Calculated properties

When the (100) surface of Ta2NbO6 [P42/mnm] (9.9 Å film) is calculated with r2SCAN, the surface electron affinity is 4.69 eV. We ran r2SCAN on tetragonal ZrRu<sub>4</sub>Zn<sub>2</sub>Ge [P4/mmm] and found that its Curie temperature is 92 K, its mean field temperature is 125 K, its Curie Weiss temperature is 125 K and its magnon bandwidth is 365 meV. When cubic Tl<sub>4</sub>BiPa<sub>3</sub>O<sub>12</sub> [Im-3m] is calculated with r2SCAN, the volume is 16.3 Å³ per atom. When monoclinic ZrTe<sub>2</sub>O<sub>8</sub> [C2/c] is calculated with r2SCAN, the net magnetic moment is 0.00 μB per atom.